DFT results

cubic LiMgPtSb (#216) | rMS-RPBEl | calculated band gap: 0.00 eV
Ti2Rh3Ir3 (Pmmm) | r2SCAN | shear modulus: 163 GPa | Young's modulus: 411 GPa | Poisson ratio: 0.26 | density: 14.4 g/cm³ | hydrostatic bulk modulus: 285 GPa | universal anisotropy index: 0.55
monoclinic C$_{7}$H$_{5}$FO$_{2}$ (#14) | r2SCAN+rVV10 | formation energy: -0.43 eV/atom
monoclinic Cu$_{2}$O$_{14}$Sr$_{9}$Zn$_{4}$ (#12), Tb-on-Sr substitution, most favourable growth environment for this defect, position 4i, (x, y, z) = (0.19, 0, 0.73) | r2SCAN with HSE06 band edges | formation energy with Fermi level in mid gap: 0.53 eV